Calculated properties

According to revPBE+D3, Heusler Fe2MnSi has a formation energy of -0.47 eV/atom.

According to GGA-PBEsol, cubic CaAg5 [F-43m] has a formation energy of -0.16 eV/atom.

At the r²SCAN level, orthorhombic Li2AcV2O6 [Pmma] shows a formation energy of -2.80 eV/atom.

According to r²SCAN, trigonal Sc3Ni2Ir [P-3m1] has a formation energy of -0.70 eV/atom.